r²SCAN run on Cs3Ag3Sb2 (R-3m) finished: static dielectric constant = 11.8